First-principles data

r²SCAN predicts that the Sr-Rh-Pt compound Sr6Rh2Pt [P-31m] has a distance to the convex hull of 62 meV/atom, a cohesive energy (E_coh) of 3.35 eV/atom, a DOS(EF) of 0.45 per eV per atom, a γ_bare of 9.45 mJ/(mol K²), a crystal density of 4.73 g/cm^3 and a formation energy E_f calculated with spin–orbit coupling (SOC) of -0.296 eV/atom.
r²SCAN predicts that the Sc-Zn-Al compound ScZnAl [P-6m2] has a distance to the convex hull of 0.0 meV/atom, a cohesive energy (E_coh) of 3.52 eV/atom, a DOS(EF) of 0.62 per eV per atom, a γ_bare of 4.35 mJ/(mol K²) and a crystal density of 4.30 g/cm^3.
r²SCAN predicts that PdAs2 (palladium arsenide) [C2/c] has a lowest Γ-point phonon frequency excluding acoustic modes (imaginary reported as negative) of 81.74 1/cm, an isotropically averaged linear thermal expansion coefficient (TEC) at 300 K of 5.577 ppm/K, a Grüneisen γ(300 K) of 0.625, a Cp at 300 K of 69.93 J/(mol K) and an absolute entropy at 298.15 K of 96.57 J/(mol K).
r²SCAN gives Mn3Fe [Pmmm] a distance to the convex hull of 40 meV/atom, a cohesive energy (E_coh) of 3.55 eV/atom, a DOS(EF) of 0.66 per eV per atom, a γ_bare of 6.20 mJ/(mol K²) and a crystal density of 6.92 g/cm^3.
PBEsol+DMFT gives the Nb-V-Ni-In compound NbVNi12In2 [I4/mmm] an electronic specific heat coefficient Cel/T of 8.00 mJ/(mol K²).
PBEsol+DMFT gives Y4Co4InGa [C2/m] an electronic specific heat coefficient Cel/T of 31.11 mJ/(mol K²).
r2SCAN+U predicts that AgNiInF6 (silver nickel indium fluoride) [P-31c] has a vibrational contribution to the entropy at 50 K of 32.4 J/(mol K), a vibrational contribution to the entropy at 100 K of 85.5 J/(mol K), a vibrational contribution to the entropy at 200 K of 180.9 J/(mol K), a vibrational contribution to the entropy at 298 K of 253.8 J/(mol K), a vibrational contribution to the entropy at 600 K of 398.7 J/(mol K) and a vibrational contribution to the entropy at 1000 K of 510.3 J/(mol K).
PBEsol+DMFT predicts that Sn2TiTe2Se4 [C2/m] (-3% biaxial strain in the (001) plane) has an electronic specific heat coefficient Cel/T of 9.063 mJ/(mol K²).
r2SCAN+rVV10 predicts that melt-quenched amorphous Nb21.4Ta3.7W3.1O71.9 (remark: a learned potential made the glass; the cells have voids) has a S_vib at T = 300 K of 2.43 k_B per atom and a zero-point vibrational energy of 71.8 meV/atom.
r²SCAN predicts that SrHfWO6 (strontium hafnium tungsten oxide) [P-31c] has a vibrational contribution to the entropy at 50 K of 22.5 J/(mol K), a vibrational contribution to the entropy at 100 K of 62.1 J/(mol K), a vibrational contribution to the entropy at 200 K of 136.8 J/(mol K), a vibrational contribution to the entropy at 298 K of 198.0 J/(mol K), a vibrational contribution to the entropy at 600 K of 332.1 J/(mol K) and a vibrational contribution to the entropy at 1000 K of 441.0 J/(mol K).
r2SCAN+rVV10 predicts that 1T'-TaTe2 has a distance to the convex hull of 0.0 meV/atom, a cohesive energy (E_coh) of 4.88 eV/atom, a DOS(EF) of 0.34 per eV per atom, a γ_bare of 2.43 mJ/(mol K²), a crystal density of 9.04 g/cm^3 and a formation energy E_f calculated with spin–orbit coupling (SOC) of -0.425 eV/atom. Experimentally, it has a density of 9.4 g/cm³ (monoclinic, 298 K).
r²SCAN predicts that the Ca-Ag-Au compound Ca3AgAu2 [P4/mmm] has a distance to the convex hull of 35 meV/atom, a cohesive energy (E_coh) of 3.30 eV/atom, a DOS(EF) of 0.72 per eV per atom, a γ_bare of 10.20 mJ/(mol K²), a crystal density of 7.19 g/cm^3 and a formation energy E_f calculated with spin–orbit coupling (SOC) of -0.646 eV/atom.